Crystal & Symmetry & System & Method & Remark & Result \\
\hline
BaSc2Si3O10 & P21/m & holes & HSE06+SOC & The holes are so heavy that they may hop rather than move in bands, which the calculation assumes & S at carrier concentration 1e+18 cm⁻³ and T = 300 K 701 μV/K; S at carrier concentration 1e+19 cm⁻³ and T = 300 K 503 μV/K; S at carrier concentration 1e+20 cm⁻³ and T = 300 K 307 μV/K; S at carrier concentration 1e+21 cm⁻³ and T = 300 K 125 μV/K \\
Br2Cl5Mg2Rb3 & I4/mmm, tetragonal & - & r²SCAN+rVV10 & - & bulk/shear modulus ratio 2.17; longitudinal wave velocity 3.77 km s⁻¹; shear sound velocity 2.02 km s⁻¹; Debye-averaged speed of sound 2.25 km s⁻¹; Debye temperature TD 222 K; minimum lattice thermal conductivity 0.47 W/(m K) \\
ErO2SeY & P3m1, trigonal & - & r²SCAN & - & in-plane (ab) electron effective mass 0.60 m_0; effective mass of electrons along the crystallographic c axis 0.80 m_0 \\
GdO4Pd2 & I41/a, tetragonal & - & HSE06 & - & N(E) within ~0.4 eV of EF 0.148 states/eV per atom; electron spin polarization in an energy window around EF 1.57 %; maximum local spin moment 6.942 μB \\
MgO10V4 & P-1, triclinic & - & r²SCAN+U & - & electron DOS effective mass 4.6 m_0; 300 K effective density of conduction-band states NC 2.5e+20 per cm³; energy separation to the next conduction band of the same spin 0.03 eV; energy separation to the opposite-spin conduction band minimum 0.13 eV; hole mass 4.2 m_0; hole DOS mass mdh 3.9 m_0 \\
C12H12BF2N3O & P-1, triclinic & - & r²SCAN+rVV10 & - & me* 4.90 m_0 \\
B4NiSc & Pbam, orthorhombic & (100) slab, terminated by B over ScNiB2 & r²SCAN & - & mean in-plane tensile surface stress 0.5 N/m \\
amorphous Al-O-N (42.9 at.% O and 14.3 at.% N, balance Al) & - & point defect F_N, site average & HSE06 & this method failed its lab check in oxides; a learned potential made the glass & Hubbard correlation energy U_eff of the center with charge +1 -1.08 eV \\
C26H32N2O2 & P1, triclinic & - & r²SCAN+SOC & - & Eg (r2SCAN+SOC) 2.51 eV \\
C15H18N2 & P-1 & - & r²SCAN+rVV10 & - & formation enthalpy -0.08 eV per atom \\
tetragonal lead(II) titanate & - & point defect Ti_i & DD-RSH-CAM & - & ZPL of the conduction-band-to-defect transition (initial charge state +4) 2.16 eV; emission linewidth at 300 K for electron capture by the +4 charge state 0.66 eV \\
LaO6Ra2Ru & Fm-3m, cubic & - & HSE06 & not the ground state & frequency of the lowest Γ-point optical mode (negative values denote imaginary frequencies) 56.40 cm⁻¹ \\
VMnFeSn & F-43m & - & PBEsol & - & bulk elastic modulus 225 GPa \\
AlCoNi2 & F-43m, cubic & - & r²SCAN & - & Ni 3d PDOS per atom integrated over occupied states 8.8; EF-referenced center of mass of the occupied Ni 3d partial DOS -2.23 eV; Co 3d PDOS per atom integrated over occupied states 7.8; EF-referenced center of mass of the occupied Co 3d partial DOS -2.74 eV; Al 3p PDOS per atom integrated over occupied states 2.7; EF-referenced center of mass of the occupied Al 3p partial DOS -4.07 eV \\
Bi3Hf4Te & Pmmn, orthorhombic & - & r²SCAN+rVV10 & - & ωp 3.64 eV; vF,rms 5.73 ×10⁵ m/s; figure of merit ρ0λ 22.0 ×10⁻¹⁶ Ω m²; minimum unscreened plasma frequency 3.18 eV; Drude plasma energy (maximum over directions) 4.01 eV; ρλ along the most favorable axis 18.7 ×10⁻¹⁶ Ω m² \\
GaInIrO6 & P-31c, trigonal & at a temperature of 300 K & r²SCAN & - & lattice thermal conductivity κL in the a direction 11 W/(m K); κL,b 11 W/(m K); lattice thermal conductivity along [001] 9.1 W/(m K) \\
Al2SnO4 & Ama2 & - & r²SCAN & - & root mean square displacement (RMSD) of Al along the crystallographic a axis at 298 K 0.078 Å; r.m.s. amplitude of vibration of aluminum parallel to the b axis at 298 K 0.085 Å; root mean square atomic displacement (Al, ∥ c, 298 K) 0.074 Å; root mean square displacement (RMSD) of Sn along the crystallographic a axis at 298 K 0.095 Å; r.m.s. amplitude of vibration of tin parallel to the b axis at 298 K 0.088 Å; root mean square atomic displacement (Sn, ∥ c, 298 K) 0.095 Å \\
fcc Ag (100) grown on tetragonal Si3Ge (210) [diamond structure (310)] & - & - & r²SCAN+rVV10 & this method failed a lab check: work of separation & work of separation W_sep 1.86 J/m² \\
La4N2S3 & C2/m, monoclinic & - & r²SCAN+SOC & - & ratio of electrical conductivity to relaxation time along the highest-conductivity axis at 900 K without doping 0.00069 ×10¹⁸ per Ω m s; undoped σ/τ along the second-best conducting axis at 900 K 0.00028 ×10¹⁸ per Ω m s; undoped electrical conductivity normalised by relaxation time τ (third principal axis, 900 K) 0.00017 ×10¹⁸ per Ω m s \\
BaO16Sr11Ti2 & Pmmm, orthorhombic & - & CAM-B3LYP & - & computed width of the largest electronic gap close to EF 7.292 eV; computed HOMO-LUMO energy gap ΔEHL 7.292 eV \\
NbVMo2B4 & Amm2 & - & r²SCAN & - & shear modulus μ 211 GPa; Young's modulus 513 GPa \\
B10CaH4Li4O20 & Pnc2, orthorhombic & - & r²SCAN shifted to the HSE06 gap & - & refractive index n (λ → ∞) 1.58; high-frequency dielectric constant 2.48; refractive index at 589 nm 1.59; birefringence Δn at long wavelengths 0.029; birefringence (λ = 589 nm) 0.030; Abbe number 88 \\
Ca4In3Ge & P4/mmm & - & r²SCAN & - & elastic constant C11 50.9 GPa; elastic constant C12 33.1 GPa; elastic constant C13 36.1 GPa; elastic constant C33 46.3 GPa; elastic constant C44 37.7 GPa; elastic constant C66 37.8 GPa \\
Ti6TaPt5 & P2/m & - & r²SCAN & - & nearest-neighbour bond length d(Ti–Pt) 2.63 Å; nearest-neighbour spacing d(Ti–Ti) 2.69 Å; nearest-neighbour bond length d(Ti–Ta) 2.76 Å \\